r2SCAN+rVV10 predicts that lanthanum hafnium selenide (LaHf4Se8) (R-3m, No. 166) has a mean Bader charge (La) of 1.77 e, a mean Bader charge (Hf) of 1.93 e and a mean Bader charge (Se) of -1.19 e.